rhombohedral Cs₂LuScTe₄ [R3̄m, no. 166] (2 + 2 superlattice) was studied in r²SCAN, where its mean electron mass equals 0.81 m_e.

orthorhombic Sr₃AlP₃ [Cmce, no. 64] was studied in r2SCAN+rVV10 and r2SCAN, where its electron Frohlich coupling equals 1.22, its electron polaron binding equals 41 meV, its electron polaron mass equals 0.75 m_e, its hole Frohlich coupling equals 1.65 and its hole polaron binding equals 56 meV.

monoclinic Cs₃La₂CeS₆ [C2/m, no. 12] was studied in r2SCAN+rVV10, where its distance to the next valence band of its spin equals 2.04 eV and its distance to the valence top of the other spin equals 2.02 eV.

Within r2SCAN+rVV10, Pm3̄m ZrIr₃(100) covered by Fm3̄m LaS(100) is found to have a work of separation of 3.55 J/m², a shortest distance across of 3.02 Å and a contact potential of -2.95 eV.

orthorhombic CaYZn₄ [Imm2, no. 44] was studied in r²SCAN, where its root-mean-square Fermi velocity equals 5.09 10⁵ m/s, its plasma frequency along a equals 4.81 eV, its plasma frequency along b equals 4.00 eV and its plasma frequency along c equals 4.13 eV.

trigonal SrCaLi₂P₂ [P3̄m1, no. 164] was studied in PBEsol, where its lowest optical phonon at the zone centre (negative if imaginary) equals 109.5 cm⁻¹, its mean electronic relative permittivity equals 8.566 and its long-wavelength refractive index (mean over directions) equals 2.927.

The (0001) face of rhombohedral Sr₆Cd₂As₂Te₅ [R3̄m, no. 166] was studied in r2SCAN+rVV10, where its surface energy equals 0.66 J/m2.

Within r²SCAN, orthorhombic Ca₃ZnAl₄O₁₀ [Pca2₁, no. 29] (remark: signs depend on the cell's orientation) is found to have a second-harmonic coefficient (d32) of 0.08 pm/V, a second-harmonic coefficient (d31) of 0.03 pm/V and a second-harmonic coefficient (d33) of -0.02 pm/V.

Within PET-OMat-S (machine-learned potential), monoclinic Ag₂HgGeSe₃Te [Cm, no. 8] is found to have a volume of 28.9 Å³/atom.

Within HSE06+BSE, β-KrF₂ [P4₂/mnm, no. 136] (at 2 GPa) is found to have a binding energy of the lowest direct exciton of 4.344 eV and an energy of the lowest bright exciton of 4.491 eV.

monoclinic Y₂Ti₄Al₃C₃ [C2/c, no. 15] was studied in r²SCAN, where its nearest neighbours (Ti–C) equals 2.11 Å, its nearest neighbours (Y–C) equals 2.47 Å and its nearest neighbours (Al–Al) equals 2.77 Å.

Within r²SCAN, Nb2AuSn [I4/mmm] is found to have a reflectance (450 nm) of 52 %, a reflectance (550 nm) of 52 %, a reflectance (633 nm) of 51 % and a reflectance (650 nm) of 52 %.

fairfieldite (Ca₂Mn(PO₄)₂·2H₂O) was studied in r2SCAN+U, where its highest phonon frequency equals 3300 cm-1, its highest longitudinal phonon frequency at gamma equals 3300 cm-1, its mean phonon frequency equals 707 cm-1, its Debye temperature of the mean phonon frequency equals 1357 K, its widest phonon gap equals 1350 cm-1 and its zero point energy equals 131.6 meV/atom.

orthorhombic KFeBr₃ [Pnma, no. 62] was studied in r2SCAN+U+rVV10, where its field gradient Vzz (K) equals -0.72 ×10²¹ V/m², its field gradient's asymmetry (K) equals 0.93, its quadrupole coupling size (K) equals 1.06 MHz, its highest NQR line (K) equals 0.599 MHz, its field gradient Vzz (Fe) equals 16.8 ×10²¹ V/m² and its field gradient's asymmetry (Fe) equals 0.12.

Within r2SCAN+U, cubic InVF₆ [Fm3̄m, no. 225] is found to have an energy above hull of 24 meV/atom and a density of 3.61 g/cm³.

Experiment gives MgTe (phase not stated) a cohesive energy of 2.86 eV per atom (heats of formation), a density of 3.86 g/cm³ and a formation enthalpy of -50 kcal/mol (298 K). MgTe [Cmcm] was studied in r2SCAN+rVV10, where its energy above hull equals 133 meV/atom, its cohesive energy equals 3.06 eV/atom, its density equals 3.43 g/cm³ and its formation energy with spin-orbit coupling equals -0.887 eV/atom.

Within r²SCAN, cubic Sr₂InTaO₆ [Fm3̄m, no. 225] is found to have a mean Bader charge (Sr) of 1.65 e, a mean Bader charge (In) of 2.01 e, a mean Bader charge (Ta) of 3.01 e and a mean Bader charge (O) of -1.39 e.

orthorhombic CaLaPtCu [Amm2, no. 38] was studied in r²SCAN, where its reflectance (450 nm) equals 44 %, its reflectance (550 nm) equals 44 %, its reflectance (633 nm) equals 49 % and its reflectance (650 nm) equals 49 %.

tetragonal Zr₂Zn₂In [P4/mbm, no. 127] was studied in r²SCAN, where its nearest neighbours (Zn–Zn) equals 2.47 Å, its nearest neighbours (Zr–Zn) equals 2.75 Å and its nearest neighbours (Zn–In) equals 2.95 Å.

When SiO2 (α-quartz, P3121) is measured, the band gap is 8.9 eV. Within r²SCAN, SiO2 [Pmma] is found to have a calculated band gap of 6.17 eV.

monoclinic Ra₂Cu₂PuSe₅ [C2/m, no. 12] was studied in r2SCAN+rVV10, where its energy above hull equals 0.0 meV/atom, its cohesive energy equals 4.41 eV/atom, its density equals 7.53 g/cm³ and its formation energy with spin-orbit coupling equals -1.526 eV/atom.

Within r2SCAN with HSE06 band edges, Na vacancy in NaBS2O8 [P2/c] (in the growth that favours it most) (remark: further charges may be stable) is found to have a formation energy with Fermi level in mid gap of -0.85 eV.

Within r²SCAN, hexagonal CsPdH₃ [P6₃/mmc, no. 194] is found to have a unscreened plasma energy of free electrons of 1.78 eV, a least unscreened plasma energy over polarisations of 0.31 eV, a lowest plasmon of 3.12 eV, a width of clear window above plasmon of 0.78 eV and a sunlight absorbed by an opaque piece of 62 %.

Within r2SCAN0, tetragonal scheelite BiVO₄ is found to have an electronic permittivity of 5.62.

Within PBEsol, wurtzite InP (+1.5% uniaxial strain along [1-100], other dimensions held) is found to have an energy relative to the unstrained cell of 1.936 meV/atom and a uniaxial stress, positive in tension of 1.654 GPa.

Within r2SCAN+rVV10, orthorhombic Na₂AgBi [Cmcm, no. 63] is found to have an energy above hull of 10 meV/atom, a cohesive energy of 2.33 eV/atom, a density of 5.62 g/cm³ and a formation energy with spin-orbit coupling of -0.322 eV/atom.

F4̄3m GaN(110) grown on Fmmm Rb₂P₃(001) was studied in r2SCAN+rVV10 with HSE06 band edges, where its valence offset (film less substrate) equals -2.95 eV and its conduction offset (film less substrate) equals -1.30 eV.

C20H34N4O18U2 [P-1] was studied in r2SCAN+rVV10, where its bulk over shear modulus equals 2.47, its longitudinal sound speed equals 3.31 km/s, its transverse sound speed equals 1.70 km/s, its mean sound speed equals 1.90 km/s, its Debye temperature equals 272 K and its minimum lattice thermal conductivity equals 0.86 W/(m K).

Within PBEsol, CaPd2Ga3 [P6/mmm] (remark: without LO-TO splitting) is found to have a top optical phonon of 264 cm-1.

TiV2Fe3 [P4/mmm] was studied in r²SCAN, where its site moments (Ti) equals -0.82 μB and its site moments (V) equals -1.41 μB.

orthorhombic YGaSi [Imma, no. 74] was studied in r²SCAN, where its interband ε2 (3 eV) equals 15 and its interband ε2 (5 eV) equals 9.3.

hexagonal YFe₆Si₆ [P6/mmm, no. 191] was studied in r²SCAN, where its plasma frequency equals 2.10 eV, its rms Fermi velocity equals 2.55 ×10⁵ m/s, its resistivity times mean free path equals 30.3 ×10⁻¹⁶ Ω m², its lowest plasma frequency equals 1.68 eV, its highest plasma frequency equals 2.28 eV and its resistivity times mean free path along best axis equals 26.9 ×10⁻¹⁶ Ω m².